First-principles data

Compound, Symmetry, measured, Method, Remark, Result
Mo2Pd, C2/m, -, DFT-r2SCAN, -, ρ 10.73 g cm⁻³; energy relative to competing phases 66 meV per atom; cohesive energy 5.09 eV per atom; total density of states (TDOS) at EF 0.69 per eV per atom
SrMg6InGa, P4mm, -, DFT-r2SCAN, -, ρ 3.132 g cm⁻³; mean nearest-neighbor separation 2.963 Å; lattice parameter a 4.612 Å; unit-cell parameter c 10.42 Å; average distance between Ga and its 5 nearest neighbours 2.749 Å; average distance between In and its 5 nearest neighbours 2.881 Å
a-As22Ge29S22Se27, -, -, r2SCAN+rVV10, a learned potential made the glass, mass density 4.01 g cm⁻³
ZrSnPtS6, Cm, -, r2SCAN+D3(BJ), -, ρ 5.155 g cm⁻³; mean nearest-neighbor separation 2.458 Å; lattice parameter a 18.28 Å; b-axis length 3.625 Å; unit-cell parameter c 5.810 Å; conventional unit-cell parameter β 90.73 °
Sr3Al5P, Pmmn, -, DFT-r2SCAN, -, ρ 3.17 g cm⁻³; energy relative to competing phases 96 meV per atom; cohesive energy 3.42 eV per atom; total density of states (TDOS) at EF 0.38 per eV per atom
amorphous Ge38Te44S18, -, -, a learned potential, -, mass density 4.748 g cm⁻³; total atom concentration 31.935 atoms/nm³; mean coordination number ⟨r⟩ 2.825
amorphous Fe74Zr13Si7Co6, -, -, DFT-r2SCAN, a learned potential made the glass; some cells are partly ordered, mass density 7.35 g cm⁻³
YBr3 (yttrium tribromide), C2/m, "YBr3 (FeCl3 type, R-3): density = 3.95 g/cm³", HSE06+D3, -, ρ 3.732 g cm⁻³; mean nearest-neighbor separation 2.794 Å; lattice parameter a 7.151 Å; b-axis length 12.36 Å; unit-cell parameter c 7.024 Å; conventional unit-cell parameter β 109.6 °